First-principles data

BaLaIn2Sn2 (P-3m1) by r2SCAN (remark: metallic, and in good metals electrons carry most of the heat) -> bulk/shear modulus ratio 1.51, P-wave velocity V_P 3.56 km s⁻¹, v_t 2.11 km s⁻¹, mean acoustic wave velocity 2.34 km s⁻¹, Debye temp. 217 K, minimum lattice contribution to the thermal conductivity 0.42 W m-1 K-1
Sc₆GeS₄ (No. 63) by r2SCAN -> rigidity modulus 48.6 GPa, Young's modulus 125 GPa, Poisson's ratio 0.29, density 3.79 g/cm³, inverse volume compressibility 97.0 GPa
bixbyite In2O3 (Ia-3), C on O's site next to Zr on In's site by HSE06 (remark: shallow levels aren't counted) -> lowest stable net charge 0 e
BaIn₂Te₄ (No. 66), mobile electrons by r2SCAN + spin-orbit coupling -> (S²σ/τ)_max at T = 300 K subject to abs(S) ≥ 100 μV/K 2.1 ×10¹⁰ W/(m K² s), (S²σ/τ)_max at T = 600 K subject to abs(S) ≥ 100 μV/K 11 ×10¹⁰ W/(m K² s)
wurtzite-stannite Cu₂ZnSnS₄, point defect V_Sn, in the growth regime where the defect forms most readily by r2SCAN with HSE06 band edges -> formation energy at the VBM for charge state 0 3.52 eV
TiIr/6H-SiC (0001) interface by r2SCAN with HSE06 band edges (remark: this method failed its lab check) -> E_c − E_F at the interface 1.07 eV, E_F − E_v at the interface 1.84 eV
ThPu₂O₆ (No. 164) by r2SCAN -> effective DOS N_v (T = 300 K) 2.3e+20 per cm³, separation of the two highest valence bands in the VBM spin channel 0.41 eV, absolute VBM↑–VBM↓ separation 1.63 eV
FeTe (No. 194) by LDA -> computed band gap 0.0 eV
TiNi2Pt9 (P4/mmm) by r2SCAN -> occupation n_3d per Ti atom 2.8, titanium 3d band centre (filled states only, Fermi level at zero) -3.21 eV, occupation n_3d per Ni atom 8.7, nickel 3d band centre (filled states only, Fermi level at zero) -1.90 eV, occupation n_5d per Pt atom 8.9, platinum 5d band centre (filled states only, Fermi level at zero) -3.74 eV
Si₂N₂O (100) (Cmc2₁) covered by InGaO₃ (0001) (P6₃/mmc) by r2SCAN+rVV10 -> shortest distance across the interface 1.69 Å
WIr₂Ga (No. 123) by MACE-MPA-0 (machine-learned potential) -> bulk elastic modulus 285 GPa
Mg₃Hf₅ZrN₃ (No. 8) by PBEsol -> average distance from Zr to its 3 nearest neighbors 2.260 Å, average distance from Hf to its 3 nearest neighbors 2.218 Å